First-principles data

HSE06 hybrid DFT gives rhombohedral Li2CuRh3S6 (space group R-3) a calculated energy band gap of 1.61 eV. r²SCAN+rVV10 predicts that monoclinic BiPdIn2S6 (space group P2_1/m) has a heat of formation of -0.48 eV per atom. HSE06 hybrid DFT gives tetragonal PdNiIn (space group P4/nmm) a heat of formation of -0.30 eV per atom. r2SCAN meta-GGA gives orthorhombic ScNiAl2(010) (space group Cmcm) (top layer Sc, then 2 Al) an outward relaxation of surface Sc atoms relative to the slab center of -0.20 angstrom. r²SCAN+rVV10 predicts that orthorhombic iron(II) sulfide (FeS) (space group Cmme) has a band-gap shift per unit pressure of -61.7 meV/GPa, a calculated band gap volume deformation potential of 1.62 eV, a calculated slope of the minimum direct gap vs. ln(V/V_0) of 1.38 eV, a volume scaling exponent of the magnetic moment of 0.21 and an incompressibility K of 26.3 GPa. In experiments on FeS (troilite, P-62c), the bulk modulus is 82 GPa (single crystal, 298 K, DAC XRD compression). r²SCAN+rVV10 shifted to the HSE06 gap predicts that trigonal AcH2Br (space group P-3m1) has a direct optical absorption onset E_onset at 1 μm⁻¹ of 4.31 eV, a calculated offset of the absorption onset above the band gap of 0.61 eV, a direct optical absorption onset E_onset at 10 μm⁻¹ of 4.34 eV, a direct absorption coefficient at 589 nm of 0.00 per μm and a theoretical maximum power conversion efficiency of a 0.5 μm thick solar cell from direct absorption of 0.0 %. r²SCAN with HSE06 band edges gives O-site N (NO) in monoclinic gallium niobate (GaNbO4) (space group C2/m) (4i site, fractional coordinates 0.36, 0, 0.3, growth regime where this defect forms most readily) a defect formation energy with E_F halfway between the VBM and CBM of 2.36 eV. r2SCAN meta-GGA predicts that AgAu15In4 (space group P4/mmm) has a calculated energy band gap of 0.00 eV. SevenNet-l3i5 (machine-learned potential) gives Mn2As7P (space group P1) (remark: doubtful) a MnP4–MnAs4 mixing energy (P-1 endmembers as reference) of 23.41 meV per atom. r²SCAN+U gives monoclinic CaNiRhO4 (space group C2/c) a volume scaling exponent of the magnetic moment of 0.31 and an incompressibility K of 110 GPa. r2SCAN meta-GGA predicts that ScTiNbB6 (space group R3m) has an atomic volume of 9.2 Å³ per atom. r²SCAN+U gives monoclinic CoGaF5 (space group C2/c) an electric field gradient (EFG) V_zz at cobalt nuclei of 6.86 ×10²¹ V/m², a cobalt electric field gradient (EFG) asymmetry parameter of 0.85, a magnitude of C_Q(Co) of 69.7 MHz, a highest NQR transition frequency for Co of 13.8 MHz, an electric field gradient (EFG) V_zz at gallium nuclei of 5.53 ×10²¹ V/m² and a gallium electric field gradient (EFG) asymmetry parameter of 0.39. r2SCAN meta-GGA predicts that CuAuSb3 (space group P-6c2) has a real part of the dielectric constant at a wavelength of 633 nm of -23 and an imaginary relative permittivity (2nk) at 633 nm of 18. r²SCAN+rVV10 predicts that Hf2SbSe6 (space group P-31m) has a theoretical density of 6.74 g/cm3, an energy above the convex hull of competing phases of 49 meV per atom, a cohesive energy of the solid of 4.66 eV per atom and a DOS at E_F of 0.27 per eV per atom. r2SCAN meta-GGA gives HfVMn (space group Imma) a heat of formation of -0.19 eV per atom. r²SCAN+rVV10 with HSE06 band edges gives B-site Mn (MnB) in hexagonal boron nitride an emission linewidth at 300 K for electron capture by the +1 charge state of 0.60 eV. r2SCAN meta-GGA gives orthorhombic Sc2Pt4InGe (space group Amm2) a n(In 5p) per atom summed over filled states of 2.3, a DOS-weighted average of E − E_F over occupied In 5p states of -3.64 eV, a n(Ge 4s) per atom summed over filled states of 1.5, a DOS-weighted average of E − E_F over occupied Ge 4s states of -9.22 eV, a n(Ge 4p) per atom summed over filled states of 2.9 and a DOS-weighted average of E − E_F over occupied Ge 4p states of -4.22 eV. r2SCAN meta-GGA predicts that orthorhombic K2Be2Si6O15 (space group Cmc2_1) has a conduction-band effective mass of 0.55 m₀. MACE-MPA-0 (machine-learned potential) gives monoclinic BaSr4Ca8(110) (space group C2/m) (15.5 Å slab) a γ_surf of 0.41 J/m². r²SCAN+rVV10 gives hexagonal MoN(11-20) grown on hexagonal Ti(0001) a work of separation (WoS) of 5.57 J/m², a shortest distance across the interface of 2.11 angstrom and a work function difference (film minus the substrate) of -0.606 eV. HSE06 hybrid DFT gives TiNiGe half-Heusler (uniaxially strained by +2.4% along [111]) a conduction-band effective mass of 0.64 m₀. r²SCAN+rVV10 gives tetragonal Ca8BiSb5 (space group I-4) an average Ca Bader charge of 1.38 e, an average Bi Bader charge of -1.70 e and an average Sb Bader charge of -1.87 e. r2SCAN meta-GGA predicts that NaHg6In (space group Cmmm) has a spectral position of the reflectivity minimum of 580 nm and a reflectivity at the dip of 58 %. HSE06 hybrid DFT gives a neutral Li vacancy (6-fold site) in Li2NiO6I (space group R3) (40-atom cell) a density of states within about 0.4 eV of the Fermi energy of 0.004 states/eV per atom, a total magnetization of the cell of 3 μ_B and a maximum site-projected spin moment of 1.053 μ_B.